Computed values

At the r2SCAN level, Ba9In3O2 [P-3m1] shows a plasma frequency of 2.10 eV, a rms Fermi velocity of 2.52 ×10⁵ m/s, a resistivity times mean free path of 30.7 ×10⁻¹⁶ Ω m², a lowest plasma frequency of 2.00 eV, a highest plasma frequency of 2.14 eV and a resistivity times mean free path along best axis of 29.5 ×10⁻¹⁶ Ω m².
According to r2SCAN+D3(BJ), monoclinic ordered Hf0.5Ti0.5S1.5Se0.5 [Cm] has a formation energy of -1.64 eV per atom.
At the r2SCAN+U level, SrCu7F12 [Immm] shows a nearest neighbours (Cu–F) of 1.91 Å and a nearest neighbours (Sr–F) of 2.62 Å.
At the r2SCAN level, tetragonal Ni5MnSi [P4/mmm] shows an interband ε2 (3 eV) of 12 and an interband ε2 (5 eV) of 7.9.
According to EAM (force field), orthorhombic Ni3PtCo2 [Amm2] has a shear modulus (Hill average) of 65.29 GPa, a Young's modulus (Hill average) of 175.7 GPa, a Poisson's ratio (Hill average) of 0.346, a longitudinal speed of sound in a polycrystal of 4.827 km/s, a transverse speed of sound in a polycrystal of 2.343 km/s and an elastic Debye temperature of 348.5 K.
According to r2SCAN+rVV10, Si2N2O(110) covered by Se(10-10), fit 3 has a work of separation of 0.660 J/m², a shortest distance across of 2.45 Å and an interface dipole of -1.20 eV.
At the r2SCAN and r2SCAN+rVV10 level, Ba3LaScS6 [R-3c] shows an electronic permittivity of 5.41, an ionic permittivity of 9.32, a refractive index of 2.33, a birefringence of 0.136, a reflectance below the gap of 0.159 and an electronic polarisability of 42.6 Å³ per formula unit.
As measured, NdOF (phase not stated) has a refractive index of 1.82 (at 589 nm). At the HSE06 level, rhombohedral NdOF [R-3m] shows an electronic permittivity of 3.21, a refractive index of 1.79, a birefringence of 0.066, a reflectance below the gap of 0.080 and an electronic polarisability of 4.54 Å³ per formula unit.
At the r2SCAN+U level, monoclinic NiSrF4 [P2_1/c] shows an electron mass (along c) of 10 m_e and an electron mass (along b) of 33 m_e.
At the r2SCAN level, orthorhombic ZnCo2HfY [Imm2] shows a mean Bader basin volume (Y) of 14.6 Å³, a mean Bader basin volume (Hf) of 16.5 Å³, a mean Bader basin volume (Co) of 17.9 Å³ and a mean Bader basin volume (Zn) of 16.9 Å³.
According to rVV10, triclinic SnC2N2S2 [P-1] (remark: without LO-TO splitting) has a highest zone-center phonon of 2072 cm⁻¹.
According to r2SCAN, monoclinic FeMn3P4 [Pm] has a resistivity times mean free path along worst axis of 65.4 ×10⁻¹⁶ Ω m².
According to r2SCAN+rVV10, monoclinic TiAcRbSe4 [P2_1/m] has a mean Bader charge (Rb) of 0.83 e, a mean Bader charge (Ac) of 2.02 e, a mean Bader charge (Ti) of 1.65 e and a mean Bader charge (Se) of -1.12 e.
Experiment gives TiO2 (rutile, P42/mnm) a mean surface energy of 2.2 J/m² (anhydrous surface). At the r2SCAN level, tetragonal TiO2 [I4/m] shows a mean surface energy of the equilibrium shape of 0.70 J/m², a share of the equilibrium shape on its main form of face of 49 %, a flatness of the equilibrium shape of 1, an elongation of the equilibrium shape of 2.16, a sphericity of the equilibrium shape of 0.86 and a formation energy of a 5 nm particle of -3.208 eV per atom.
At the optPBE-vdW level, NaH4WNS4 [I-4] (remark: without LO-TO splitting) shows a highest zone-center phonon of 3188 cm⁻¹.
At the r2SCAN+rVV10 level, orthorhombic ordered Ba0.75Ca0.25Se [Cmmm] shows a bulk modulus of 43 GPa.